Computed values

Formula	Space group	Theory	Result
BiAlCl6	#14	r2SCAN+rVV10	rms displacement of Cl along the a axis at 298 K 0.189 Å; rms displacement of Cl along the b axis at 298 K 0.164 Å; u_rms of Cl along c at 298 K 0.205 Å
Ti4CoBi2	#140	r2SCAN meta-GGA	u_rms of Ti along c at 298 K 0.084 Å; Ti RMS displacement ⊥ c at 298 K 0.081 Å; u_rms of Co along c at 298 K 0.071 Å; Co RMS displacement ⊥ c at 298 K 0.100 Å; u_rms of Bi along c at 298 K 0.087 Å; Bi RMS displacement ⊥ c at 298 K 0.081 Å
Y2MnScS6	#14	r2SCAN meta-GGA	rms displacement of Y along the a axis at 298 K 0.097 Å; rms displacement of Y along the b axis at 298 K 0.081 Å; u_rms of Y along c at 298 K 0.112 Å; rms displacement of Mn along the a axis at 298 K 0.088 Å; rms displacement of Mn along the b axis at 298 K 0.096 Å; u_rms of Mn along c at 298 K 0.087 Å
Sr5Co2N4	#130	r2SCAN meta-GGA	u_rms of Sr along c at 298 K 0.095 Å; Sr RMS displacement ⊥ c at 298 K 0.093 Å; u_rms of Co along c at 298 K 0.084 Å; Co RMS displacement ⊥ c at 298 K 0.093 Å; u_rms of N along c at 298 K 0.093 Å; N RMS displacement ⊥ c at 298 K 0.113 Å
BaYCuTe2Se	#63	r2SCAN+rVV10	rms displacement of Ba along the a axis at 298 K 0.095 Å; rms displacement of Ba along the b axis at 298 K 0.109 Å; u_rms of Ba along c at 298 K 0.112 Å; rms displacement of Y along the a axis at 298 K 0.090 Å; rms displacement of Y along the b axis at 298 K 0.097 Å; u_rms of Y along c at 298 K 0.091 Å
Li2TaO3	#71	r2SCAN meta-GGA	rms displacement of Li along the a axis at 298 K 0.112 Å; rms displacement of Li along the b axis at 298 K 0.092 Å; u_rms of Li along c at 298 K 0.114 Å; rms displacement of Ta along the a axis at 298 K 0.083 Å; rms displacement of Ta along the b axis at 298 K 0.048 Å; u_rms of Ta along c at 298 K 0.055 Å
triclinic CaSi2O5	-	r2SCAN meta-GGA	rms displacement of Ca along the a axis at 298 K 0.089 Å; rms displacement of Ca along the b axis at 298 K 0.069 Å; u_rms of Ca along c at 298 K 0.072 Å; rms displacement of Si along the a axis at 298 K 0.061 Å; rms displacement of Si along the b axis at 298 K 0.053 Å; u_rms of Si along c at 298 K 0.056 Å
Ni3PtSi4	#11	r2SCAN meta-GGA	rms displacement of Ni along the a axis at 298 K 0.065 Å; rms displacement of Ni along the b axis at 298 K 0.076 Å; u_rms of Ni along c at 298 K 0.067 Å; rms displacement of Pt along the a axis at 298 K 0.058 Å; rms displacement of Pt along the b axis at 298 K 0.069 Å; u_rms of Pt along c at 298 K 0.059 Å
SrCa(CO3)2	#26	r2SCAN meta-GGA	rms displacement of C along the a axis at 298 K 0.088 Å; rms displacement of C along the b axis at 298 K 0.085 Å; u_rms of C along c at 298 K 0.089 Å; rms displacement of O along the a axis at 298 K 0.109 Å; rms displacement of O along the b axis at 298 K 0.104 Å; u_rms of O along c at 298 K 0.123 Å
Ba3Cu2O4F2	#139	r2SCAN meta-GGA	u_rms of F along c at 298 K 0.115 Å; F RMS displacement ⊥ c at 298 K 0.140 Å
Zn2SnSiN4	#82	r2SCAN meta-GGA	u_rms of N along c at 298 K 0.065 Å; N RMS displacement ⊥ c at 298 K 0.065 Å
BiCuP2Se6	R-3	r2SCAN+rVV10	u_rms of Se along c at 298 K 0.185 Å; Se RMS displacement ⊥ c at 298 K 0.121 Å
LaAlO3 (lanthanum aluminate)	#63	r2SCAN meta-GGA	rms displacement of O along the a axis at 298 K 0.089 Å; rms displacement of O along the b axis at 298 K 0.088 Å; u_rms of O along c at 298 K 0.081 Å
CaNiP2O7	#2	r2SCAN+U	rms displacement of Ca along the a axis at 298 K 0.109 Å; rms displacement of Ca along the b axis at 298 K 0.081 Å; u_rms of Ca along c at 298 K 0.115 Å; rms displacement of Ni along the a axis at 298 K 0.071 Å; rms displacement of Ni along the b axis at 298 K 0.078 Å; u_rms of Ni along c at 298 K 0.076 Å
CaGeSiO5	C2/c	r2SCAN meta-GGA	rms displacement of Ca along the a axis at 298 K 0.091 Å; rms displacement of Ca along the b axis at 298 K 0.063 Å; u_rms of Ca along c at 298 K 0.113 Å; rms displacement of Ge along the a axis at 298 K 0.059 Å; rms displacement of Ge along the b axis at 298 K 0.056 Å; u_rms of Ge along c at 298 K 0.052 Å
Co4MnS8	#12	r2SCAN meta-GGA	rms displacement of S along the a axis at 298 K 0.099 Å; rms displacement of S along the b axis at 298 K 0.077 Å; u_rms of S along c at 298 K 0.085 Å
Li2Si2O5	Ccc2	r2SCAN meta-GGA	rms displacement of O along the a axis at 298 K 0.096 Å; rms displacement of O along the b axis at 298 K 0.098 Å; u_rms of O along c at 298 K 0.089 Å
YTe3 (yttrium tritelluride)	#63	r2SCAN+rVV10	rms displacement of Y along the a axis at 298 K 0.091 Å; rms displacement of Y along the b axis at 298 K 0.096 Å; u_rms of Y along c at 298 K 0.095 Å; rms displacement of Te along the a axis at 298 K 0.095 Å; rms displacement of Te along the b axis at 298 K 0.104 Å; u_rms of Te along c at 298 K 0.096 Å
perovskite sodium magnesium hydride	-	r2SCAN meta-GGA	rms displacement of H along the a axis at 298 K 0.170 Å; rms displacement of H along the b axis at 298 K 0.169 Å; u_rms of H along c at 298 K 0.166 Å
Ba3Pb2Cl10	#166	r2SCAN+rVV10	u_rms of Ba along c at 298 K 0.121 Å; Ba RMS displacement ⊥ c at 298 K 0.113 Å; u_rms of Pb along c at 298 K 0.136 Å; Pb RMS displacement ⊥ c at 298 K 0.186 Å; u_rms of Cl along c at 298 K 0.132 Å; Cl RMS displacement ⊥ c at 298 K 0.131 Å
HgCd3O4	Pmn21	r2SCAN meta-GGA	rms displacement of Hg along the a axis at 298 K 0.152 Å; rms displacement of Hg along the b axis at 298 K 0.152 Å; u_rms of Hg along c at 298 K 0.135 Å; rms displacement of Cd along the a axis at 298 K 0.121 Å; rms displacement of Cd along the b axis at 298 K 0.122 Å; u_rms of Cd along c at 298 K 0.133 Å
BaAgB9O15	#161	r2SCAN meta-GGA	u_rms of Ag along c at 298 K 0.220 Å; Ag RMS displacement ⊥ c at 298 K 0.117 Å; u_rms of Ba along c at 298 K 0.132 Å; Ba RMS displacement ⊥ c at 298 K 0.104 Å; u_rms of B along c at 298 K 0.092 Å; B RMS displacement ⊥ c at 298 K 0.106 Å
Bi2FeAlO6	#146	r2SCAN+U	u_rms of Bi along c at 298 K 0.072 Å; Bi RMS displacement ⊥ c at 298 K 0.087 Å; u_rms of Fe along c at 298 K 0.072 Å; Fe RMS displacement ⊥ c at 298 K 0.074 Å; u_rms of Al along c at 298 K 0.071 Å; Al RMS displacement ⊥ c at 298 K 0.068 Å
anti-K2NiF4-type Ca4Bi2O	-	r2SCAN+rVV10	u_rms of Ca along c at 298 K 0.127 Å; Ca RMS displacement ⊥ c at 298 K 0.099 Å; u_rms of Bi along c at 298 K 0.092 Å; Bi RMS displacement ⊥ c at 298 K 0.098 Å; u_rms of O along c at 298 K 0.271 Å; O RMS displacement ⊥ c at 298 K 0.082 Å